First-principles data

- Nb₅MoC₃B₃ in No. 156: DFT (PBE) cell volume V 138.6 Å³, number of atoms in the cell 12, volume per atom 11.55 Å³
- TiFeCuIn in No. 216: PET-OMat-S (machine-learned potential) (remark: not the ground state) unit-cell volume (16 atoms) 240.9 Å³
- CrHfTiO7 in Pbcm: r2SCAN+rVV10 cell volume 522.8 Å³, number of formula units Z 4, volume per atom 13.07 Å³
- Au₂Ag₅ in No. 12: DFT (PBEsol) volume of the conventional unit cell 234.1 Å³, number of atoms in the cell 14, volume per atom 16.72 Å³